First-principles data

## Sn₃SeTe₂ (C2/c, no. 15)
r2SCAN meta-GGA results
cell volume: 735.2 Å³
number of formula units Z: 4
volume per atom: 30.64 Å³